DFT-LDA run on PbAtI (space group Cm) finished: calculated bandgap energy = 1.59 eV
HSEsol run on orthorhombic LiCu₃SiTe₄ (space group P222₁) finished: calculated bandgap energy = 0.43 eV
HSE06 hybrid DFT run on monoclinic Na₂MgRh₂O₆ (space group C2/m) finished: calculated bandgap energy = 0.92 eV
HSE06 hybrid DFT run on cubic Zn₅Sn₃P₆Te₂ (space group I4̄3m) finished: calculated bandgap energy = 1.35 eV
HSE06 hybrid DFT run on trigonal Ge₅As₂Te₈ (space group P3̄m1) finished: calculated bandgap energy = 0.24 eV
HSE06 hybrid DFT run on AlTaO4 (space group C2/m) finished: calculated bandgap energy = 5.75 eV
GW (G₀W₀@r²SCAN) run on PdGeS3 (space group C2/m) finished: calculated bandgap energy = 2.26 eV
HSE06 hybrid DFT run on orthorhombic Ag₂FeSiS₄ (space group Pmn2₁) finished: calculated bandgap energy = 2.97 eV
HSE06 hybrid DFT run on Ag4TeO5 (space group I4/m) finished: calculated bandgap energy = 0.87 eV
HSE06 hybrid DFT run on tetragonal Ca₃Hf₂S₇ (space group I4/mmm), keeping the Ca₃Hf₂Se₇ lattice finished: calculated bandgap energy = 1.39 eV
DD-r²SCANH with spin-orbit coupling run on Cu2BeSiSe4 (space group I-42m) finished: calculated bandgap energy = 1.73 eV
r²SCAN+U run on BaSr7Cu4Co4O24 (space group Cm) finished: calculated bandgap energy = 0.00 eV
HSE06 hybrid DFT run on monoclinic Rb₃NdTm₂Te₆ (space group C2/m) (remark: 4f levels left out) finished: calculated bandgap energy = 1.95 eV
HSE12 run on In3Ga3Sb5As (space group P3m1) finished: calculated bandgap energy = 0.27 eV
HSE06 hybrid DFT run on hexagonal Rb₃V₂Br₉ (space group P6₃/mmc) finished: calculated bandgap energy = 2.14 eV
PBEsol with ACBN0's U's run on orthorhombic ZnSb, with r2SCAN cell and atomic positions (remark: with no U on a p shell) finished: calculated bandgap energy = 0.05 eV [experimental value: band gap = 0.56 eV (298 K, from conductivity slope or optical absorption edge, not stated which)]
DD-r²SCANH+SOC run on tetragonal SrPbCu₄O₄ (space group I4̄m2) finished: calculated bandgap energy = 2.13 eV
DFT-LDA run on CrB-type TaB finished: calculated bandgap energy = 0.00 eV [experimental value: band gap = 0 eV (a metal, no gap)]
HSE06 hybrid DFT run on tetragonal W₂MoGe₂Si₄(110) surface (space group I4mm), 4.6 Å thick layer finished: calculated bandgap energy = 0.00 eV
HSE06 hybrid DFT run on CsRb2CeF6 (space group P21/c) finished: calculated bandgap energy = 3.58 eV
r2SCAN meta-GGA run on tetragonal Co₂MoGa (space group P4/mmm) finished: calculated bandgap energy = 0.00 eV
r²SCAN+rVV10 run on orthorhombic Rb₂Se (space group Pnma) finished: calculated bandgap energy = 2.31 eV
HSE06 hybrid DFT run on cubic Y₄SiSe₃ (space group Pm3̄m) finished: calculated bandgap energy = 0.00 eV
TPSS run on orthorhombic NaNCO (space group Cmcm) finished: calculated bandgap energy = 4.92 eV